{"compound": "Nb7Ta2Ti3", "space_group": "Immm, No. 71", "method": "DFT-r2SCAN", "3d orbital population per Ti atom (occupied states)": 2.8, "EF-referenced center of mass of the occupied Ti 3d partial DOS [eV]": -1.22, "5d orbital population per Ta atom (occupied states)": 4.0, "EF-referenced center of mass of the occupied Ta 5d partial DOS [eV]": -1.59, "4d orbital population per Nb atom (occupied states)": 4.4, "EF-referenced center of mass of the occupied Nb 4d partial DOS [eV]": -1.61}
{"compound": "ZrIrZnIn", "space_group": "F-43m", "method": "DFT-PBEsol", "C44 [GPa]": 76.90, "polycrystalline Poisson's ratio ν (Hill average)": 0.411}
{"compound": "CuCo3", "space_group": "R-3m, No. 166", "method": "DFT-r2SCAN", "remark": "metallic, and in good metals electrons carry most of the heat", "Pugh's ratio B/G": 2.22, "longitudinal acoustic velocity [km/s]": 5.93, "S-wave velocity VS [km/s]": 3.14, "average acoustic velocity [km/s]": 3.51, "Debye temperature (ΘD) [K]": 471, "lower limit of lattice thermal conductivity [W m⁻¹ K⁻¹]": 1.4}
{"compound": "1T-NiLi2O2", "method": "r2SCANh", "ΔHf [eV per atom]": -1.8}